Al2VS4 (C2/m) / r²SCAN / ⟨μ$_{spin}$(V)⟩ including induced moments: 2.86 μ_B
GdOAt (P4/nmm) / r2SCAN+rVV10 / ⟨μ$_{spin}$(Gd)⟩ including induced moments: 7 μ_B
PdPt4Ag (P4/mmm) / r²SCAN / ⟨μ$_{spin}$(Pd)⟩ including induced moments: 0.27 μ_B
CrMg$_5$S$_6$ (C2/m) / r²SCAN / ⟨μ$_{spin}$(Cr)⟩ including induced moments: 4 μ_B
WCs$_3$Br$_8$ (Cmc2$_1$) / r2SCAN+U+rVV10 / ⟨μ$_{spin}$(W)⟩ including induced moments: 1 μ_B
Cr$_3$InTe$_3$ (P6$_3$/m) / r²SCAN / ⟨μ$_{spin}$(Cr)⟩ including induced moments: 3.53 μ_B
MnZn$_4$S$_5$ (Cm) / r²SCAN / ⟨μ$_{spin}$(Mn)⟩ including induced moments: 4.92 μ_B
MnAgRb$_2$Br$_5$ (Cmc2$_1$) / r2SCAN+U+rVV10 / ⟨μ$_{spin}$(Mn)⟩ including induced moments: 5 μ_B
Gd$_2$ZnS$_2$O$_{14}$Te$_2$ (P$\bar{1}$) / r²SCAN / ⟨μ$_{spin}$(Gd)⟩ including induced moments: 7 μ_B
NbMn2 (Fd-3m) / r²SCAN (remark: With all its spins parallel, the crystal lies 61 meV per spin above this order in r2SCAN, which is far less than in the model. So its spins don't follow the model, and none of these values can be relied on) / ⟨μ$_{spin}$(Mn)⟩ including induced moments: 2.45 μ_B
IrFeCl$_6$ (P$\bar{3}$1c) / r2SCAN+U+rVV10 / ⟨μ$_{spin}$(Fe)⟩ including induced moments: 5 μ_B
Sr$_6$BiFeB$_6$O$_{18}$ (R$\bar{3}$) / r2SCAN+U / ⟨μ$_{spin}$(Fe)⟩ including induced moments: 5 μ_B
Gd2BiO2 (I4/mmm) / r²SCAN / ⟨μ$_{spin}$(Gd)⟩ including induced moments: 6.98 μ_B
Cs2CoCrS4 (Fddd) / r²SCAN / ⟨μ$_{spin}$(Co)⟩ including induced moments: 2.61 μ_B / ⟨μ$_{spin}$(Cr)⟩ including induced moments: 1.61 μ_B
GdBaLiS$_3$ (Cmcm) / r²SCAN / ⟨μ$_{spin}$(Gd)⟩ including induced moments: 7 μ_B
Ca2MnTaO6 (P-1) / r2SCAN+U / ⟨μ$_{spin}$(Mn)⟩ including induced moments: 4 μ_B
IrGaBaO$_6$ (P312) / r²SCAN / ⟨μ$_{spin}$(Ir)⟩ including induced moments: 1.81 μ_B
Zn$_5$Zr$_4$La (P4/mmm) / r²SCAN / ⟨μ$_{spin}$(La)⟩ including induced moments: 0.17 μ_B
WNb$_3$Ba$_2$O$_{12}$ (R$\bar{3}$m) / r2SCAN+U / ⟨μ$_{spin}$(W)⟩ including induced moments: 1 μ_B
CaScAs (P4/nmm) / r²SCAN (remark: With all its spins parallel, the crystal lies 9.7 meV per spin above this order in r2SCAN, which is far more than in the model. So its spins don't follow the model, and none of these values can be relied on) / ⟨μ$_{spin}$(Sc)⟩ including induced moments: 0.51 μ_B
MnMg$_2$SbO$_6$ (P2$_1$/m) / r2SCAN+U / ⟨μ$_{spin}$(Mn)⟩ including induced moments: 4 μ_B
BiPtNi (P$\bar{3}$m1) / r²SCAN / ⟨μ$_{spin}$(Ni)⟩ including induced moments: 0.36 μ_B
InEuBr$_3$ (Cmcm) / r2SCAN+U / ⟨μ$_{spin}$(Eu)⟩ including induced moments: 6.97 μ_B